DFT results

Within r2SCAN with HSE06 band edges, V_Ca in monoclinic calcium zinc oxide (CaZn₃O₄) (Cm) (growth conditions most conducive to defect formation) is found to have an E_f(q = -2, E_F = E_VBM) of 6.65 eV.
N_Te in monoclinic barium tin telluride (Ba₅SnTe₆) (C2/m) (Wyckoff 4i, x = 0.26, y = 0, z = 0.74, growth conditions giving the defect its lowest formation energy) was studied in r2SCAN+rVV10 with HSE06 band edges (remark: further charges may be stable), where its E_f(q = +3, E_F = E_VBM) equals 3.17 eV, its E_f(q = +2, E_F = E_VBM) equals 3.61 eV, its E_f(q = +1, E_F = E_VBM) equals 4.16 eV, its E_f(q = 0, E_F = E_VBM) equals 4.48 eV and its E_f(q = -1, E_F = E_VBM) equals 5.22 eV.
Within r2SCAN with HSE06 band edges, C_O in tetragonal SrTe₃O₈ (P4₂/m) (Wyckoff position 8k (0.19, 0.59, 0.19), at the defect's most favourable chemical potential limit) (remark: further charges may be stable) is found to have an E_f(q = +2, E_F = E_VBM) of 2.53 eV, an E_f(q = +1, E_F = E_VBM) of 4.73 eV and an E_f(q = 0, E_F = E_VBM) of 6.94 eV.
V_N in orthorhombic Be₂PN₃ (Cmc2₁) (Wyckoff position 8b at (0.16, 0.17, 0.38), most favourable chemical potential limit for the defect) was studied in r2SCAN with HSE06 band edges (remark: further charges may be stable), where its E_f(q = +3, E_F = E_VBM) equals -2.33 eV, its E_f(q = +2, E_F = E_VBM) equals -1.78 eV, its E_f(q = +1, E_F = E_VBM) equals -0.88 eV, its E_f(q = 0, E_F = E_VBM) equals 3.93 eV, its E_f(q = -1, E_F = E_VBM) equals 8.41 eV and its E_f(q = -2, E_F = E_VBM) equals 13.45 eV.
Interstitial H in AgCuO2 (C2/m) (in equilibrium with the phases into which the crystal would decompose) was studied in r2SCAN with HSE06 band edges, where its E_f(q = +1, E_F = E_VBM) equals 0.17 eV and its E_f(q = 0, E_F = E_VBM) equals 0.99 eV.
Within r2SCAN+rVV10 with HSE06 band edges, Li_Cd in tetragonal Cd₂TeSe (P-4m2) (growth conditions most conducive to defect formation) is found to have an E_f(q = +1, E_F = E_VBM) of 1.75 eV, an E_f(q = 0, E_F = E_VBM) of 1.08 eV and an E_f(q = -1, E_F = E_VBM) of 1.14 eV.
Within r2SCAN with HSE06 band edges, Tm_Au in rhombohedral AuOF (R-3) (chemical potentials set by the host's decomposition products) is found to have an E_f(q = +2, E_F = E_VBM) of 2.90 eV, an E_f(q = +1, E_F = E_VBM) of 2.32 eV and an E_f(q = 0, E_F = E_VBM) of 3.16 eV.
Within r2SCAN with HSE06 band edges, Zn_Al in tetragonal copper zinc aluminum sulfide (CuZn₂AlS₄) (I-42m) (growth conditions most conducive to defect formation) (remark: further charges may be stable) is found to have an E_f(q = 0, E_F = E_VBM) of 0.83 eV and an E_f(q = -1, E_F = E_VBM) of 1.38 eV.
Within r2SCAN with HSE06 band edges, V_In in monoclinic indium gallium nitride (InGa₃N₄) (Cm) (chemical potentials set by the host's decomposition products) (remark: further charges may be stable) is found to have an E_f(q = -3, E_F = E_VBM) of 11.31 eV.
Oᵢ in tetragonal zircon VBiO₄ (growth conditions most conducive to defect formation) was studied in r2SCAN with HSE06 band edges, where its E_f(q = +1, E_F = E_VBM) equals 1.63 eV, its E_f(q = 0, E_F = E_VBM) equals 2.37 eV and its E_f(q = -2, E_F = E_VBM) equals 6.15 eV.
Within r2SCAN+rVV10 with HSE06 band edges, Cs_Ag in orthorhombic AgCsCl₂ (growth conditions most conducive to defect formation) is found to have an E_f(q = +1, E_F = E_VBM) of 0.77 eV and an E_f(q = 0, E_F = E_VBM) of 1.45 eV.
Within r2SCAN+rVV10 with HSE06 band edges, Hgᵢ in tetragonal mercury zinc telluride (HgZnTe₂) (P-4m2) (growth conditions most conducive to defect formation) (remark: further charges may be stable) is found to have an E_f(q = +1, E_F = E_VBM) of 1.40 eV and an E_f(q = 0, E_F = E_VBM) of 1.97 eV.
Fe_Ti in titanite (TiCaSiO₅) (C2/c) (growth conditions most conducive to defect formation) was studied in r2SCAN with HSE06 band edges (remark: further charges may be stable), where its E_f(q = -1, E_F = E_VBM) equals 3.04 eV and its E_f(q = -2, E_F = E_VBM) equals 7.22 eV.
Within r2SCAN with HSE06 band edges, La_Ca in orthorhombic calcium palladium oxide (Ca₂PdO₄) (Pbam) (chemical potentials set by the host's decomposition products) (remark: further charges may be stable) is found to have an E_f(q = 0, E_F = E_VBM) of 0.98 eV.
Within r2SCAN with HSE06 band edges, Al on Mg's site in BaAg2MgV2O8 (P-3) (in equilibrium with the phases into which the crystal would decompose) (remark: further charges may be stable) is found to have an E_f(q = +1, E_F = E_VBM) of -1.71 eV and an E_f(q = 0, E_F = E_VBM) of 1.66 eV.
V_As in tetragonal magnesium cadmium tin arsenide (MgCdSn₂As₄) (I-4) (growth conditions most conducive to defect formation) was studied in r2SCAN+rVV10 with HSE06 band edges (remark: further charges may be stable), where its E_f(q = 0, E_F = E_VBM) equals 1.72 eV and its E_f(q = -1, E_F = E_VBM) equals 2.30 eV.
Within r2SCAN+rVV10 with HSE06 band edges, In_Cd in tetragonal magnesium cadmium selenide (MgCd₄Se₅) (I-4) (growth conditions most conducive to defect formation) is found to have an E_f(q = +1, E_F = E_VBM) of -1.38 eV and an E_f(q = 0, E_F = E_VBM) of 0.53 eV.
Se on P's site in Au3SnP7 (P21/m) (site 4f at 0.28 0.09 0.2, in the growth that favours it most) was studied in r2SCAN with HSE06 band edges, where its E_f(q = +1, E_F = E_VBM) equals 1.26 eV, its E_f(q = 0, E_F = E_VBM) equals 1.72 eV and its E_f(q = -1, E_F = E_VBM) equals 2.76 eV.
Se_P in monoclinic AsP₅ (Cm) (Wyckoff position 2a at (0.26, 0, 0.14), chemical potentials most favourable to the defect) was studied in r2SCAN+rVV10 with HSE06 band edges, where its E_f(q = +1, E_F = E_VBM) equals 0.81 eV, its E_f(q = 0, E_F = E_VBM) equals 1.01 eV and its E_f(q = -1, E_F = E_VBM) equals 1.51 eV.
Within r2SCAN with HSE06 band edges, N_Te in monoclinic CdCu₂GeTe₂S₂ (C2) (growth conditions most conducive to defect formation) is found to have an E_f(q = 0, E_F = E_VBM) of 3.48 eV and an E_f(q = -1, E_F = E_VBM) of 3.52 eV.
Within r2SCAN+rVV10 with HSE06 band edges, La vacancy in La2AuScTe5 (Cmc21) (site 4a at 0 0.12 0.38, in the growth that favours it most) is found to have an E_f(q = 0, E_F = E_VBM) of 1.01 eV, an E_f(q = -1, E_F = E_VBM) of 1.02 eV, an E_f(q = -2, E_F = E_VBM) of 1.05 eV and an E_f(q = -3, E_F = E_VBM) of 1.12 eV.
Within r2SCAN with HSE06 band edges, F on O's site in La2Zn2O5 (Pnma) (site 8d at 0.21 0.52 0.29, in the growth that favours it most) is found to have an E_f(q = +1, E_F = E_VBM) of -0.97 eV and an E_f(q = -1, E_F = E_VBM) of 4.95 eV.
Hᵢ in tetragonal potassium sodium beryllium oxide (K₂Na₄Be₂O₅) (P4₂/mnm) (growth conditions most conducive to defect formation) was studied in r2SCAN with HSE06 band edges, where its E_f(q = +1, E_F = E_VBM) equals -1.15 eV and its E_f(q = -1, E_F = E_VBM) equals 4.77 eV.
Within r2SCAN with HSE06 band edges, Al_Si in hexagonal AgLa₃SiS₇ (P6₃) (growth conditions most conducive to defect formation) is found to have an E_f(q = +1, E_F = E_VBM) of 0.69 eV and an E_f(q = -1, E_F = E_VBM) of 1.18 eV.
Within r2SCAN with HSE06 band edges, Pr_Li in tetragonal lithium scandium oxide (LiScO₂) (I4₁/amd) (growth conditions most conducive to defect formation) is found to have an E_f(q = -4, E_F = E_VBM) of 25.11 eV.
Within r2SCAN+rVV10 with HSE06 band edges, Sr_K in orthorhombic rubidium potassium sulfide (RbKS) (Pnma) (growth conditions most conducive to defect formation) is found to have an E_f(q = +1, E_F = E_VBM) of -2.13 eV and an E_f(q = 0, E_F = E_VBM) of 1.20 eV.
V_Y in monoclinic calcium yttrium gold selenide (CaYAuSe₃) (P2₁/m) (growth conditions most conducive to defect formation) was studied in r2SCAN with HSE06 band edges (remark: further charges may be stable), where its E_f(q = -2, E_F = E_VBM) equals 1.86 eV and its E_f(q = -3, E_F = E_VBM) equals 2.27 eV.
S on N's site in Mg4TiN4 (P-1) (site 2i at 0.34 0.32 0.53, in the growth that favours it most) was studied in r2SCAN with HSE06 band edges (remark: further charges may be stable), where its E_f(q = +1, E_F = E_VBM) equals -0.96 eV and its E_f(q = 0, E_F = E_VBM) equals 1.78 eV.
V_Zn in clinopyroxene ZnSiO₃ (Wyckoff site 4e at 0, 0.77, 0.25, growth conditions giving the lowest defect formation energy) was studied in r2SCAN with HSE06 band edges, where its E_f(q = +2, E_F = E_VBM) equals 2.31 eV, its E_f(q = +1, E_F = E_VBM) equals 3.77 eV, its E_f(q = 0, E_F = E_VBM) equals 4.88 eV, its E_f(q = -1, E_F = E_VBM) equals 5.08 eV and its E_f(q = -2, E_F = E_VBM) equals 7.37 eV.
Taᵢ in baddeleyite (ZrO₂) (growth conditions most conducive to defect formation) was studied in r2SCAN with HSE06 band edges (remark: further charges may be stable), where its E_f(q = +5, E_F = E_VBM) equals -11.25 eV, its E_f(q = +4, E_F = E_VBM) equals -9.00 eV, its E_f(q = +3, E_F = E_VBM) equals -5.98 eV and its E_f(q = +2, E_F = E_VBM) equals -2.70 eV.
Te_Sb in rhombohedral BaSb₂B₂O₇ (R32) (growth conditions most conducive to defect formation) was studied in r2SCAN with HSE06 band edges, where its E_f(q = +1, E_F = E_VBM) equals -0.33 eV and its E_f(q = -1, E_F = E_VBM) equals 5.43 eV.
Within r2SCAN+rVV10 with HSE06 band edges, Hᵢ in orthorhombic magnesium cadmium telluride (MgCd₃Te₄) (Amm2) (growth conditions most conducive to defect formation) is found to have an E_f(q = +1, E_F = E_VBM) of 1.09 eV, an E_f(q = 0, E_F = E_VBM) of 2.76 eV and an E_f(q = -1, E_F = E_VBM) of 3.09 eV.